Simulation summary

Compound, Space group, Method, Remark, Magnetic moment [μB per formula unit]
NiPtAl, P-3m1, DFT (PBE), -, 0.00
Ba2Ni2Ga intermetallic, R-3m, r2SCAN+rVV10, the magnetic order is undecided, 0.9
radium barium iridium telluride (Ra6BaIr2Te2), P-3m1, r2SCAN+rVV10, -, 0.00
thallium manganese tin telluride (Tl2MnSnTe4), I-42m, r2SCAN meta-GGA, not the ground state, 5.00
Zr4InGe7, Pmm2, r2SCAN meta-GGA, -, 0.00
TiNiAs, Pnma, DFT (PBEsol), -, 0.00
cubic SrRuO3, Pm-3m, r2SCAN-L, -, 2.05
SrTl3 intermetallic, Pm-3m, r2SCAN meta-GGA, -, 0.00